Calculations on RbTlAgCl6 in C2 with r²SCAN+rVV10 yield a Bader partial charge averaged over Rb sites of 0.89 e, a Bader partial charge averaged over Tl sites of 1.40 e, a Bader partial charge averaged over Ag sites of 0.86 e and a Bader partial charge averaged over Cl sites of -0.53 e.
With r2SCAN, we obtain for L21 LuAu2In a CIE 1976 lightness of 91, a CIELAB a* of -3, a b* of 15 and a chroma (C*ab) of 15.